Calculated properties

compound & symmetry & case & measured & method & remark & result \\
\hline
Mo2C (molybdenum hemicarbide) & R-3m & - & Mo2C (phase not stated): band gap = 0 eV (a metal, no gap) & r2SCAN+rVV10 & - & calculated band gap 0.00 eV \\
C10H14CdN8O2 & P-1 & - & - & r2SCAN + spin-orbit coupling & - & r2SCAN+SOC band gap 5.01 eV \\
MgZnSe2 & Pna21 & - & - & r2SCAN+rVV10 & without LO-TO splitting & ω_max(Γ) 302 cm⁻¹ \\
C12H12CdO6(011) surface & C2221 & H termination above HO, from the bulk band edges & - & r2SCAN+rVV10 & - & surface EA 3.25 eV \\
Nb2GaP & R-3m & same cell size and shape as Zr2GaP & - & DFT-HSE06 & - & wavenumber of the lowest-lying optical phonon at the Brillouin zone centre (negative if imaginary) 125.1 cm⁻¹ \\
La3Zn2Al4 & C2/m & - & - & DFT-r2SCAN & - & C44 52.8 GPa; C55 24.6 GPa; C66 55.6 GPa; C15 -5.2 GPa; C25 3.9 GPa; C35 -18.4 GPa \\
In4GaN5 & Cmc21 & - & - & r2SCAN+rVV10 & - & ρ_calc 6.86 g cm⁻³; formation energy ΔE_cp relative to the most competing phases 15 meV atom⁻¹; cohesive energy 4.01 eV atom⁻¹ \\
CsCoAmSe3 & Cmcm & - & - & r2SCAN+rVV10 & - & Fermi-level density of states 0.41 per eV per atom \\